[DFT (r2SCAN)] LaPdSn4 (Cmcm): density of states at the Fermi level = 0.46 per eV per atom
[HSE06+SOC] InAs/In0.25Al0.4375Ga0.3125As0.3125Sb0.6875 interface, coherently strained to (001)-oriented InAs: valence-band edge of InAs above that of In0.25Al0.4375Ga0.3125As0.3125Sb0.6875 = -0.300 eV, calculated bandgap of InAs = 0.300 eV